Calculated properties

At the DFT-r2SCAN level, V₂Pd₈Ag [C2/m, #12] shows a distance to the convex hull of 28 meV per atom, an atomisation energy per atom of 4.29 eV/atom, a DOS at E_F of 0.76 per eV per atom, an unenhanced Sommerfeld coefficient γ of 19.7 mJ/(mol K²) and a density ρ of 10.75 g/cm^3.

According to PBEsol+DMFT, ZrNi₆Sb [P4/mmm, #123] has an electronic specific heat coefficient of 10.600 mJ/(mol K²).